First-principles data

Q: What does r2SCAN meta-GGA give for BaCrPF (space group P4/nmm)?
A: The magnetic moment per formula unit is 0.00 μB.

Q: What does r2SCAN meta-GGA give for tetragonal CdIn2GeN4 (space group I-42m)?
A: The net magnetic moment is 0.00 μB per formula unit.

Task: estimate the HSE06 hybrid DFT result for rhombohedral PbPdF6 (space group R-3).
Answer: magnetic moment per formula unit 0.00 μB

Task: estimate the r2SCAN meta-GGA result for orthorhombic Li2FeO3 (space group Fdd2).
Answer: magnetic moment 1.00 μB per formula unit

Task: estimate the r2SCAN meta-GGA result for monoclinic TiNbVO6 (space group P2_1) (remark: the magnetic order is undecided).
Answer: total magnetic moment 2.00 μB/formula unit

Q: What does r2SCAN meta-GGA give for hexagonal W3Re2C4 (space group P6_3/mmc)?
A: The net moment is 0.00 μB/formula unit.

Q: What does r2SCAN meta-GGA give for monoclinic Si2O(BO3)2 (space group Cm)?
A: The total moment μ_tot is 0.00 μB per formula unit.

Task: estimate the r2SCAN+D3 result for cubic LaTi2Al20 (space group Fd-3m).
Answer: total spin moment per formula unit 0.00 μB